Simulation summary

| crystal | space group | functional | result |
|---|---|---|---|
| Cs3BiO4 | Pnma | r2SCAN+rVV10 | unit-cell volume (32 atoms) 825.9 Å³; volume per atom 25.81 Å³ |
| TiAlCN | P3m1 | PET-MAD-S 1.6 (machine-learned potential) | unit-cell volume 44.20 Å³; number of formula units Z 1 |
| PrNi5 | P6/mmm | BLYP | conventional cell volume (Z = 1) 90.00 Å³ |
| InSc₃N₄ | Cmmm | SevenNet-l3i5 (machine-learned potential) | volume of the conventional unit cell (16 atoms) 191.2 Å³ |
| chalcopyrite GaCuTe₂ | - | PBEsol+D3(BJ) | unit-cell volume (Z = 4) 425.5 Å³; volume per atom 26.59 Å³ |
| Pb₄CdCs₂ | C2 | r2SCAN+rVV10 | unit cell volume 662.1 Å³; number of formula units Z 2 |
| Au3Ge | Pm-3m | PET-OMAD-S (machine-learned potential) | cell volume 69.08 Å³; number of formula units Z 1 |
| AlB2-type TaB₂ | - | AM05 | conventional cell volume 27.00 Å³; number of atoms in the cell 3 |
| LuPt | Pm-3m | GGA-PBEsol | unit-cell volume (2 atoms) 38.62 Å³; volume per atom 19.31 Å³ |
| Nb₂SrN₄ | Pnma | HSE | cell volume V (28 atoms) 353.4 Å³; volume per atom 12.62 Å³ |
| WO₃ | P-42₁m | GGA-PBEsol | unit-cell volume 222.4 Å³; number of formula units Z 4 |
| KCO2 | Pbam | revPBE | unit cell volume 254.4 Å³; number of formula units Z 4; volume per atom 15.90 Å³ |
| Bi₂Ca₂Ba | P-3m1 | PET-OMAD-S (machine-learned potential) | cell volume V 196.6 Å³; number of formula units Z 1 |
| AgPtTi₄ | Cmmm | HISS+SOC | unit-cell volume (Z = 2) 194.8 Å³; volume per atom 16.24 Å³ |
| rock-salt VN | - | r2SCAN, at 300 K with vibrations | unit cell volume (Z = 4) 72.00 Å³ |
| LaLuCu2O2S2 | P4mm | HSE | cell volume (Z = 1) 127.3 Å³; volume per atom 15.91 Å³ |